Calculated properties

formula  space group  functional  result
Ba7Mn(BO3)6  R-3  r2SCAN+U  magnetisation μ0M 0.075 T
Sc3ZrCo  C2/m  r2SCAN  magnetisation μ0M 0.014 T; spin polarisation at the Fermi level 5 %
AgSBr3  P-1  r2SCAN+rVV10  magnetisation μ0M 0.027 T; spin polarisation at the Fermi level 0.0 %
Zr2CrZn16  R3m  r2SCAN  magnetisation μ0M 0.18 T; spin polarisation at the Fermi level 14 %